At the r²SCAN level, NaCoNp2O8 (Cmmm) shows a formation energy of -2.4 eV atom⁻¹.
According to r²SCAN, Ba2 Lu1 O4 (I4/mmm) has a calculated E_CBM − E_VBM in the gapped spin channel of 4.02 eV.
At the r2SCAN+rVV10 with HSE06 band edges level, CdSnAs2(110) [I-42d] grown on SiO2(01-11) [P3221] shows a VBM of CdSnAs2 relative to SiO2 of 3.90 eV and a CBM of CdSnAs2 relative to SiO2 of -3.77 eV.
At the r²SCAN level, Np3PuO8 (Pm-3m) shows a modulus of the Np atomic spin moment with SO coupling of 2.48 μB, a modulus of the Pu atomic spin moment with SO coupling of 3.58 μB and a net μ_spin (SOC) of 6.71 μB per formula unit.
According to r2SCAN+rVV10, Ca2 K3 Te6 U1 (C2/m) has an electron band mass of 4.30 m₀.
According to r2SCAN+rVV10, amorphous Si0.77La0.23O1.89 (remark: a learned potential made the glass; this method failed its lab check; its conductivities tend to be low) has an Allen–Feldman thermal conductivity κ_AF at T = 100 K of 0.360 W m⁻¹ K⁻¹, an Allen–Feldman thermal conductivity κ_AF at T = 150 K of 0.484 W m⁻¹ K⁻¹, an Allen–Feldman thermal conductivity κ_AF at T = 200 K of 0.571 W m⁻¹ K⁻¹, an Allen–Feldman thermal conductivity κ_AF at T = 250 K of 0.635 W m⁻¹ K⁻¹, an Allen–Feldman thermal conductivity κ_AF at T = 400 K of 0.753 W m⁻¹ K⁻¹ and an Allen–Feldman thermal conductivity κ_AF at T = 500 K of 0.797 W m⁻¹ K⁻¹.
At the r2SCAN with HSE06 band edges level, Ba1 Cu1 P3 Si2 (P21/m) shows a p-type limit of E_F − E_V of -0.26 eV and an n-type pinning energy below the conduction band minimum of 0.13 eV.
At the r²SCAN level, Zr2IrPt (Amm2) shows an interband ε_2 averaged over 800–2500 nm of 36.
According to HSE, Hf on Si's site next to P on Si's site in beta-Si3N4 (P63/m) (remark: some electrons of Hf_Si–P_Si(-5) may be the host's own; Hf_Si–P_Si(-5) may not be converged) has a metastable charge-state transition level (-4/-5) referenced to the VBM of 5.22 eV and a metastable charge-state transition level (-4/-5) under the CBM of 0.56 eV.
According to r2SCAN+rVV10, C14H10O2N2Cl2 (P-1) has an energy above hull (E_hull) of 313 meV atom⁻¹, an atomization energy per atom of 5.12 eV atom⁻¹ and a calculated density of 1.62 g/cm^3.
According to r2SCAN+rVV10 with HSE06 band edges, the V_Ag defect in Ag1 As3 K2 Se6 (P21/c) (in the growth regime where the defect forms most readily) (remark: further charges may be stable) has a defect formation energy E^f for a mid-gap Fermi level of 0.08 eV.
At the r²SCAN level, B1 Ga1 P2 (R3m) (under biaxial strain of +3% in the (0001) plane) shows a (0001) out-of-plane strain of -0.946 %.
At the RPBE level, β-Ga2O3 (C2/m) shows a single-crystal elastic constant C33 of 293 GPa, a single-crystal elastic constant C44 of 35.9 GPa and a single-crystal elastic constant C66 of 86.7 GPa.
At the Boltzmann equation in r2SCAN level, La3 O14 Sn4 Y1 (R-3m) (temperature: 300) shows an orientation-averaged phonon thermal conductivity at 300 K from r²SCAN Boltzmann transport calculations of 1.95 W m⁻¹ K⁻¹, a lowest directional κ_L at 300 K (r2SCAN) of 1.90 W m⁻¹ K⁻¹, a ratio of maximum to minimum directional lattice thermal conductivity at 300 K from the Boltzmann transport equation with the r2SCAN functional of 1.02, an average relative linewidth ⟨Γ/ω⟩ at 300 K from the r2SCAN phonon Boltzmann equation of 6.10 % and a Wigner coherence term as a fraction of the total lattice thermal conductivity at 300 K (r2SCAN, Boltzmann transport) of 27.00 %.
According to HSE, the Si_Al defect in ordered CuIn0.5Al0.5S2 (I-42m) (remark: further charges may be stable) has a charge-state transition level (+1/0) referenced to the VBM of 1.73 eV and a charge-state transition level (+1/0) under the CBM of 0.03 eV.
According to r²SCAN, Ca3Co3N5 (P-1) has a largest magnetic moment from the spin density integrated over an atomic sphere of 1.96 μB.
According to MS0, ordered Hg0.4Zn0.6S0.4Te0.6 (010) (Imm2) (d_slab = 8.5 Å) has a calculated electronic band gap of 0.7 eV.
At the r²SCAN level, ordered CaHf0.5Ti0.5As2 (P2/m) shows a σ_abs/V for a small spherical nanoparticle in water at λ = 400–700 nm of 14 μm²/μm³ and a σ_abs/V for a small spherical nanoparticle in water at λ = 700–1350 nm of 5.3 μm²/μm³.
At the MN12-SX level, Ba1 Be2 N2 (I4/mcm) shows a calculated electronic band gap of 2.2 eV.
According to r²SCAN, Gd3AlCrS7 (P1) has a calculated direct band gap of 0.62 eV.
At the r2SCAN+rVV10 level, C4H5CuN2S3 (P21/c) shows an electron effective mass m* (in-plane) of 4.6 m₀, a m*_DOS (electrons) of 4.5 m₀, a conduction-band effective DOS at 300 K of 2.4e+20 cm^-3, a splitting between the lowest and second-lowest conduction bands of 0.00 eV, a hole effective mass of 1.6 m₀ and an in-plane hole mass of 1.2 m₀.
According to r²SCAN, Li7TaO6 (R3) has a thermal expansion contribution to the band gap temperature coefficient at 300 K of -0.07 meV/K, a lattice expansion contribution to the zero-point renormalization of the band gap of -26 meV and a thermal expansion contribution to the band gap renormalization at 300 K (including zero-point expansion) of -37 meV.
According to r²SCAN, NiCu2Al3 (P4/mmm) has an unscreened Drude ħω_p of 6.45 eV, a smallest principal Drude plasma energy ħω_p of 6.28 eV, a lowest volume plasmon energy E_p of 16.83 eV, a plasmonic quality factor −ε_1/ε_2 at 633 nm of 0.27, an α_s (opaque sample) of 34 % and a visible light transmittance of a 10 nm film of 16 %.
According to r²SCAN, Nb1 Ru4 Sn3 (I4/mmm) has a Nb 4d partial density of states at the Fermi level per eV per Nb atom of 0.35, a Ru 4d partial density of states at the Fermi level per eV per Ru atom of 0.40, a Sn 5s partial density of states at the Fermi level per eV per Sn atom of 0.055 and a Sn 5p partial density of states at the Fermi level per eV per Sn atom of 0.10.
At the r²SCAN level, La3 Sn7 (Cmmm) shows an unscreened Drude ħω_p of 3.58 eV, a smallest principal Drude plasma energy ħω_p of 2.84 eV, a lowest volume plasmon energy E_p of 13.69 eV, a plasmonic quality factor −ε_1/ε_2 at 633 nm of 0.22, an α_s (opaque sample) of 34 % and a visible light transmittance of a 10 nm film of 22 %.
At the r2SCAN+DMFT at 600 K with a fixed double counting level, CuNiS4 (P21/c) (double counting: fixed, bands: r2scan, kelvin: 600) shows a relative DMFT spectral weight of the magnetic ions at the poorer gap edge (taken as 0 for no gap or a gap set by a wide band) of 0.00 %.
According to r²SCAN, Mn1 Sc1 Sn1 (P-62m) has a magnitude of the Mn quadrupole coupling constant of 17.1 MHz and a frequency of the uppermost Mn NQR line of 4.60 MHz.
At the r²SCAN level, amorphous Si0.81Al0.19O1.91 (remark: a learned potential made the glass) shows a form. energy of -2.933 eV atom⁻¹.
According to r²SCAN, NbPd3 on H-terminated diamond(110) has an interfacial energy σ of 0.80 J m-2.
According to r²SCAN, Cd1 O1 Pd2 Ti3 (Fd-3m) has a spin polarization of the current (negative for minority spin) of 0.00 %, a lowest Drude plasma frequency in any crystal direction of 2.02 eV, a maximum plasma frequency over all directions of 2.02 eV, a ρλ of 28.2 10⁻¹⁶ Ω m², a best-axis resistivity scaling figure of merit ρ_0 × λ of 28.2 10⁻¹⁶ Ω m² and a resistivity × electron MFP, worst axis of 28.2 10⁻¹⁶ Ω m².
According to r2SCAN+rVV10, C12H24N6O6S4 (P-1) has a formation energy of -0.4 eV atom⁻¹.
According to AM05, layered LiVO2 (R-3m) has a calculated electronic band gap of 0.0 eV.